Simulation summary

r2SCAN meta-GGA gives Cu4 Ge4 Hf1 Y2 (space group Immm, #71) a states at Fermi level with spin-orbit coupling of 0.25 per eV per atom. r2SCAN meta-GGA gives L12 Mn3Ir a states at Fermi level with spin-orbit coupling of 0.38 per eV per atom and a cohesive energy with spin-orbit coupling of 4.38 eV/atom. r2SCAN meta-GGA gives Au4 Mg2 Sr1 (space group I4/mmm, #139) a states at Fermi level with spin-orbit coupling of 0.23 per eV per atom. r2SCAN meta-GGA gives Ir3PtCu2B3 (space group Amm2) a states at Fermi level with spin-orbit coupling of 0.23 per eV per atom and a cohesive energy with spin-orbit coupling of 5.80 eV/atom. r2SCAN meta-GGA predicts that Mg9In2Bi (space group P4/mmm) has a states at Fermi level with spin-orbit coupling of 0.38 per eV per atom. r2SCAN meta-GGA predicts that Rh2IrPd (space group R-3m) has a states at Fermi level with spin-orbit coupling of 1.22 per eV per atom. r²SCAN+rVV10 gives Co1 Nb1 Te2 (space group P21/c, #14) a states at Fermi level with spin-orbit coupling of 0.47 per eV per atom. r2SCAN meta-GGA predicts that As1 Pd14 Sb1 (space group Amm2, #38) has a states at Fermi level with spin-orbit coupling of 0.82 per eV per atom. r2SCAN meta-GGA gives Mg1 Pt6 V1 (space group P4/mmm, #123) a states at Fermi level with spin-orbit coupling of 0.80 per eV per atom and a cohesive energy with spin-orbit coupling of 5.25 eV/atom. r2SCAN meta-GGA predicts that Pt3Sb2S2 (space group I213) has a states at Fermi level with spin-orbit coupling of 0.21 per eV per atom. r2SCAN meta-GGA gives Ir1 Nb4 Ru4 (space group I4/mmm, #139) a states at Fermi level with spin-orbit coupling of 0.61 per eV per atom and a cohesive energy with spin-orbit coupling of 6.54 eV/atom. r2SCAN meta-GGA gives Ag1 Au1 Mg2 (space group P4/mmm, #123) a states at Fermi level with spin-orbit coupling of 0.28 per eV per atom.